DFT results

GGA-PBE gives Ge4C (C2/m) a volume of the conventional unit cell (Z = 4) of 374.9 Å³ and a volume per atom of 18.74 Å³. HSE06 predicts that LiCN (Pmmn) has a unit cell volume of 72.19 Å³, a number of atoms in the cell of 6 and a volume per atom of 12.03 Å³. GGA-PBEsol predicts that Ge3P4 (P63/m) has a volume of the unit cell of 322.3 Å³ and a number of atoms in the cell of 14. r2SCAN+rVV10 predicts that BaAs (P-6m2, No. 187) has a volume of the conventional unit cell of 143.3 Å³ and a number of atoms in the cell of 4. r²SCAN predicts that Ru4Fe4Ir (I4/mmm, No. 139) (remark: doubtful) has a unit-cell volume (Z = 2) of 236.6 Å³ and a volume per atom of 13.15 Å³. r2SCAN+U predicts that CrNiSbO6 (P42nm, No. 102) has a conventional cell volume (18 atoms) of 184.9 Å³. r²SCAN gives Pt6Co7 (R-3m, No. 166) a cell volume V (hexagonal axes, Z = 3) of 509.3 Å³ and a volume per atom of 13.06 Å³. r²SCAN predicts that Zr5Ti4Ir4 (I4/m) has a unit cell volume of 488.4 Å³ and a number of atoms in the cell of 26.